Computed values

formula, space group, method, remark, site magnetic moment (max.) [μ_B], net magnetization [T], absolute value of the spin polarization at EF [%], energetic preference for ferromagnetism over the lowest-lying alternative ordering [meV per magnetic atom]
Al3 Fe3 Lu2 Y1, #166, PBEsol, the magnetic order is undecided, 1.68, 0.00, 0.0, -4
Li5 Mn3 O8, #22, r²SCAN+U, -, 3.05, 0.87, 100, 6.2